Calculated properties

r2SCAN+rVV10 predicts that Rb₂SrCdI₆ in #87 has a volume of the unit cell (Z = 2) of 873.6 Å³ and a volume per atom of 43.68 Å³.

r2SCAN predicts that Cu₂BeSnS₄ in #121 has a volume of the unit cell of 293.1 Å³ and a number of atoms in the cell of 16.